First-principles data

Fe3CoB3 in Cmcm / r²SCAN / unit cell volume (28 atoms) 241.1 Å³ / volume per atom 8.610 Å³